First-principles data

Y<sub>6</sub>O<sub>5</sub>F<sub>8</sub> [P1, no. 1] by r2SCAN → 4d-projected electron count per Y site in the occupied bands 1.1, occupied Y 4d band center relative to the valence band maximum -2.95 eV, 2p-projected electron count per O site in the occupied bands 4.9, occupied O 2p band center relative to the valence band maximum -1.39 eV, 2p-projected electron count per F site in the occupied bands 5.6, occupied F 2p band center relative to the valence band maximum -4.01 eV
La3YCo8P8 [P4/mmm] by r2SCAN → 5d-projected electron count per La site in the occupied bands 2.2, DOS-weighted average of E − E<sub>F</sub> over occupied La 5d states -3.06 eV, 4f-projected electron count per La site in the occupied bands 0.2, DOS-weighted average of E − E<sub>F</sub> over occupied La 4f states -1.88 eV, 4d-projected electron count per Y site in the occupied bands 2.3, 3d-projected electron count per Co site in the occupied bands 8.0
Zn<sub>2</sub>Zr<sub>4</sub>C [Fd-3m, no. 227] by r2SCAN → 4d-projected electron count per Zr site in the occupied bands 3.2, DOS-weighted average of E − E<sub>F</sub> over occupied Zr 4d states -1.77 eV, 3d-projected electron count per Zn site in the occupied bands 9.9, DOS-weighted average of E − E<sub>F</sub> over occupied Zn 3d states -7.32 eV, 2p-projected electron count per C site in the occupied bands 3.3, DOS-weighted average of E − E<sub>F</sub> over occupied C 2p states -2.77 eV
BaSrAuGe3 [Fmmm] by r2SCAN → 5p-projected electron count per Ba site in the occupied bands 6.0, DOS-weighted average of E − E<sub>F</sub> over occupied Ba 5p states -13.84 eV, 5d-projected electron count per Au site in the occupied bands 9.7, DOS-weighted average of E − E<sub>F</sub> over occupied Au 5d states -5.14 eV, 4s-projected electron count per Ge site in the occupied bands 1.5, DOS-weighted average of E − E<sub>F</sub> over occupied Ge 4s states -8.88 eV